First-principles data

## CuIn3P2S2 (space group P-4m2)
HSE06 + SOC results
conductivity-to-relaxation-time ratio (undoped, a direction, 600 K): 0.00029 ×10¹⁸ per Ω m s
conductivity-to-relaxation-time ratio (undoped, a direction, 900 K): 0.015 ×10¹⁸ per Ω m s
intrinsic σ/τ along c at 600 K: 0.00030 ×10¹⁸ per Ω m s
intrinsic σ/τ along c at 900 K: 0.015 ×10¹⁸ per Ω m s

## ZnMg₂O₃ (space group #139), -0.8% uniaxial strain along [001]
AM05 results
E_strain: 0.366 meV per atom
uniaxial tensile stress (negative in compression): -1.922 GPa